{"compound": "MgCdO2", "space_group": "R3m", "system": "at 8 GPa", "method": "r2SCAN", "remark": "doubtful", "mean electronic dielectric constant ε∞": 3.950, "isotropically averaged refractive index n(λ → ∞)": 1.988}
{"compound": "orthorhombic perovskite LaYO3", "method": "r2SCAN+D3(BJ)-ATM", "mean electronic dielectric constant ε∞": 4.247, "isotropically averaged refractive index n(λ → ∞)": 2.061}
{"compound": "Mg2Cd3ZnTe6", "space_group": "P-4m2", "method": "PBEsol", "remark": "doubtful", "mean electronic dielectric constant ε∞": 7.596, "mean phonon thermal conductivity κph at a temperature of 300 K [W m-1 K-1]": 4.249, "300 K lattice thermal conductivity (LTC) transverse to the c axis [W m-1 K-1]": 4.614, "c-axis phonon thermal conductivity κph at T = 300 K [W m-1 K-1]": 3.520, "direction-averaged lattice contribution to the thermal conductivity at 300 K with every element isotopically pure [W m-1 K-1]": 4.322, "isotropically averaged refractive index n(λ → ∞)": 2.756}
{"compound": "LiTaNb2O8", "space_group": "P-1", "method": "r2SCAN", "mean electronic dielectric constant ε∞": 5.017, "isotropically averaged refractive index n(λ → ∞)": 2.240}
{"compound": "Ca2Mg4TeS5", "space_group": "C2/m", "method": "PBEsol", "mean electronic dielectric constant ε∞": 6.021, "isotropically averaged refractive index n(λ → ∞)": 2.454}
{"compound": "NaAcPb2S4", "space_group": "I4/mmm", "method": "r2SCAN", "remark": "doubtful", "mean electronic dielectric constant ε∞": 8.911, "isotropically averaged refractive index n(λ → ∞)": 2.985}
{"compound": "LiTlCl2", "space_group": "Cmcm", "system": "biaxial ε∥ = -1.5%, (010) plane", "method": "r2SCAN", "mean electronic dielectric constant ε∞": 3.465, "isotropically averaged refractive index n(λ → ∞)": 1.862}
{"compound": "LiAgGa2Se4", "space_group": "I-42m", "method": "r2SCAN+D3(BJ)", "remark": "doubtful", "mean electronic dielectric constant ε∞": 6.390, "isotropically averaged refractive index n(λ → ∞)": 2.528}
{"compound": "Mg2BeHgTe4", "space_group": "P-42m", "method": "PBEsol", "remark": "doubtful", "mean electronic dielectric constant ε∞": 8.079, "isotropically averaged refractive index n(λ → ∞)": 2.842}
{"compound": "RbLiHgSe2", "space_group": "I-4m2", "method": "PBEsol", "remark": "doubtful", "mean electronic dielectric constant ε∞": 6.977, "isotropically averaged refractive index n(λ → ∞)": 2.641}
{"compound": "ordered In0.4Al0.6N", "space_group": "R3m", "system": "under an applied pressure of 20 GPa", "method": "PBEsol", "remark": "doubtful", "mean electronic dielectric constant ε∞": 5.673, "isotropically averaged refractive index n(λ → ∞)": 2.382}
{"compound": "YBiO2Se", "space_group": "Cmcm", "method": "PBEsol", "mean electronic dielectric constant ε∞": 8.644, "isotropically averaged refractive index n(λ → ∞)": 2.940}
{"compound": "Cs3Au2Br", "space_group": "P4/mmm", "method": "r2SCAN", "mean electronic dielectric constant ε∞": 4.125, "isotropically averaged refractive index n(λ → ∞)": 2.031, "ne − no": -0.069}
{"compound": "ordered Cd0.25Zn0.75O", "space_group": "P-4m2", "method": "r2SCAN+D4", "remark": "doubtful", "mean electronic dielectric constant ε∞": 5.321, "isotropically averaged refractive index n(λ → ∞)": 2.307}
{"compound": "CsRb2InBr3Cl", "space_group": "Pm", "system": "+1.6% biaxial strain in the (001) plane, other dimensions held", "method": "PBEsol", "mean electronic dielectric constant ε∞": 3.027, "isotropically averaged refractive index n(λ → ∞)": 1.740}
{"compound": "K2GeCl6", "space_group": "I4/m", "method": "N12", "mean electronic dielectric constant ε∞": 2.843, "isotropically averaged refractive index n(λ → ∞)": 1.686}
{"compound": "CsRbN3I", "space_group": "P4212", "method": "r2SCAN", "mean electronic dielectric constant ε∞": 2.775, "isotropically averaged refractive index n(λ → ∞)": 1.666, "ne − no": -0.111}
{"compound": "YNbO4", "space_group": "C2/m", "method": "GAM", "mean electronic dielectric constant ε∞": 4.271, "isotropically averaged refractive index n(λ → ∞)": 2.067}
{"compound": "Cs2CoS2F", "space_group": "P-3m1", "system": "ε_[0001] = +2.25%, uniaxial", "method": "PBEsol", "remark": "doubtful", "mean electronic dielectric constant ε∞": 9.210, "isotropically averaged refractive index n(λ → ∞)": 3.035}
{"compound": "MgCd2ZnTe4", "space_group": "P-42m", "method": "PBEsol", "remark": "doubtful", "mean electronic dielectric constant ε∞": 7.952, "mean phonon thermal conductivity κph at a temperature of 300 K [W m-1 K-1]": 5.168, "300 K lattice thermal conductivity (LTC) transverse to the c axis [W m-1 K-1]": 5.303, "c-axis phonon thermal conductivity κph at T = 300 K [W m-1 K-1]": 4.898, "direction-averaged lattice contribution to the thermal conductivity at 300 K with every element isotopically pure [W m-1 K-1]": 5.265, "isotropically averaged refractive index n(λ → ∞)": 2.820}
{"compound": "CsInO2", "space_group": "R-3m", "method": "r2SCAN", "mean electronic dielectric constant ε∞": 4.201, "isotropically averaged refractive index n(λ → ∞)": 2.050, "ne − no": -0.094}
{"compound": "TlHSe", "space_group": "Pm", "method": "AK13", "mean electronic dielectric constant ε∞": 5.426, "isotropically averaged refractive index n(λ → ∞)": 2.329}
{"compound": "perovskite KTaO3", "system": "+2.4% shear, axes [001] and [110]", "measured": "unstrained KTaO3 (Pm-3m): electronic permittivity 4.592; unstrained KTaO3 (cubic, Pm-3m): refractive index 2.24 (single crystal, at 623 nm)", "method": "PBEsol", "mean electronic dielectric constant ε∞": 5.461, "isotropically averaged refractive index n(λ → ∞)": 2.337}
{"compound": "LaInSe3", "space_group": "P21/m", "system": "on the lattice of YInSe3", "method": "r2SCAN", "mean electronic dielectric constant ε∞": 6.155, "isotropically averaged refractive index n(λ → ∞)": 2.481}
{"compound": "BeCdZn2S4", "space_group": "R3m", "method": "r2SCAN+D3(BJ)-ATM", "mean electronic dielectric constant ε∞": 5.365, "isotropically averaged refractive index n(λ → ∞)": 2.316, "ne − no": 0.052}
{"compound": "Ag2Al2SO3", "space_group": "Pc", "method": "PBEsol", "remark": "doubtful", "mean electronic dielectric constant ε∞": 5.425, "isotropically averaged refractive index n(λ → ∞)": 2.329}
{"compound": "AgSbSe2", "space_group": "Pnma", "system": "lattice fixed to that of AgSbS2", "method": "PBEsol", "remark": "doubtful", "mean electronic dielectric constant ε∞": 18.70, "isotropically averaged refractive index n(λ → ∞)": 4.324}
{"compound": "Na2LiI3Br6", "space_group": "C2/m", "method": "EV93", "mean electronic dielectric constant ε∞": 3.910, "isotropically averaged refractive index n(λ → ∞)": 1.977}
{"compound": "Mg2CdHgS2Se2", "space_group": "Pmm2", "system": "biaxial ε∥ = +1.5%, (010) plane", "method": "PBEsol", "remark": "doubtful", "mean electronic dielectric constant ε∞": 6.302, "isotropically averaged refractive index n(λ → ∞)": 2.510}
{"compound": "CsLiSnBr4Cl2", "space_group": "C2", "method": "PBEsol", "mean electronic dielectric constant ε∞": 3.047, "isotropically averaged refractive index n(λ → ∞)": 1.746}
{"compound": "Ga3AlPAs3", "space_group": "Pmm2", "system": "+1.5% uniaxial strain along [010], other dimensions held", "method": "r2SCAN+D3(BJ)", "remark": "doubtful", "mean electronic dielectric constant ε∞": 10.28, "isotropically averaged refractive index n(λ → ∞)": 3.206}
{"compound": "Rb2LiIrI6", "space_group": "P-3m1", "method": "r2SCAN", "mean electronic dielectric constant ε∞": 3.742, "isotropically averaged refractive index n(λ → ∞)": 1.934}